Formula; Symmetry; Theory; Result
Cl; No. 166; r²SCAN+D3(BJ); "unit cell volume (hexagonal axes) 174.7 Å³; number of atoms in the cell 6"
In2GaAl3As6; No. 8; PBEsol; "unit cell volume 588.6 Å³; number of atoms in the cell 24"
Cd2In6Sn2AsP9; C2; r²SCAN+rVV10; "unit cell volume (40 atoms) 1025 Å³; volume per atom 25.62 Å³"
Hf4C3Cl2; P-3m1; r2SCAN; "unit cell volume 142.0 Å³; number of atoms in the cell 9; volume per atom 15.78 Å³"
Cs3La6Sb3TeS5; P31m; r²SCAN+rVV10; unit cell volume (Z = 1) 621.0 Å³
YZrFe4; F-43m; PET-OMat-S (machine-learned potential); "unit cell volume 362.6 Å³; number of formula units Z 4; volume per atom 15.11 Å³"
VTa2Se4; No. 12; PBEsol; "unit cell volume 262.9 Å³; number of atoms in the cell 14"
NdB4; No. 127; rVV10; "unit cell volume 217.8 Å³; number of atoms in the cell 20"
GaAsO3; No. 160; PBEsol; unit cell volume (hexagonal axes, Z = 3) 186.6 Å³
RhPdNi2Ge2; No. 99; PBEsol; "unit cell volume 78.02 Å³; number of atoms in the cell 6"
BaPd2As2; No. 12; r2SCAN; unit cell volume (Z = 2) 213.8 Å³
Rb2LaReN4; No. 82; HSE06; "unit cell volume 349.4 Å³; number of atoms in the cell 16; volume per atom 21.84 Å³"